DFT results

crystal & space group & method & result \\
\hline
HfMoN & P3m1 & TPSS & unit cell volume 41.16 Å³; number of formula units Z 1; volume per atom 13.72 Å³ \\
Ge$_{2}$Sn$_{3}$ & R3m & GFN1-xTB (tight binding) & unit cell volume (hexagonal axes) 881.8 Å³; number of atoms in the cell 30 \\
FeB-type hafnium monosilicide & - & r²SCAN+SOC & volume of the conventional unit cell (8 atoms) 135.1 Å³ \\
YGa$_{2}$ & P6/mmm & PBEsol & volume of the unit cell 60.55 Å³; number of formula units Z 1 \\
CoPdNi & I4mm & MACE-MPA-0 (machine-learned potential) & unit cell volume (6 atoms) 75.48 Å³ \\
WCo$_{23}$Rh$_{24}$As$_{24}$ & Pm & r2SCAN & unit cell volume (72 atoms) 941.0 Å³; volume per atom 13.07 Å³ \\
LaYHf$_{2}$Be$_{5}$ & P-3m1 & r2SCAN & unit-cell volume 320.9 Å³; number of formula units Z 2 \\
CdZn$_{2}$S$_{3}$ & Cmc2$_{1}$ & r2SCAN & cell volume V 511.9 Å³; number of formula units Z 4; volume per atom 21.33 Å³ \\
Ga$_{2}$BC$_{2}$ & I4/mmm & SevenNet-l3i5 (machine-learned potential) & conventional cell volume (Z = 2) 108.4 Å³ \\
VFePt$_{2}$ & P4/mmm & PET-OMat-S (machine-learned potential) & unit cell volume 55.81 Å³; number of formula units Z 1 \\
Ta$_{2}$H$_{3}$ & R-3c & r2SCAN & unit cell volume (hexagonal axes, Z = 6) 258.0 Å³ \\
Mn$_{2}$SnNi$_{9}$ & P-3m1 & PBEsol & unit-cell volume (12 atoms) 136.1 Å³ \\